- SnCu3 (space group Pm-3m): r²SCAN electron-phonon coupling constant λ 0.299, electrons' mean free path at 300 K 15.33 nm
- ZrTaCN (space group P6_3mc): AM05 volume 11.6 Å³ per atom